Computed values

monoclinic Ti-Mo compound TiMo<sub>3</sub> (#11) was studied in r2SCAN, where its bare conduction-electron plasma energy E<sub>p</sub> equals 5.48 eV, its minimum unscreened plasma energy over polarizations equals 5.04 eV, its first (lowest) plasmon energy equals 11.15 eV, its plasmonic figure of merit −ε′/ε″ at 633 nm equals 0.09, its absorptance averaged over the solar spectrum in the opaque limit equals 34 % and its daylight transmittance of a 10 nm film equals 14 %.
Within r2SCAN, orthorhombic Y-Ni-Zn compound Y<sub>2</sub>NiZn<sub>5</sub> (#63) is found to have a bare conduction-electron plasma energy E<sub>p</sub> of 3.75 eV, a minimum unscreened plasma energy over polarizations of 2.65 eV, a first (lowest) plasmon energy of 13.11 eV, a plasmonic figure of merit −ε′/ε″ at 633 nm of 0.74, an absorptance averaged over the solar spectrum in the opaque limit of 31 % and a daylight transmittance of a 10 nm film of 30 %.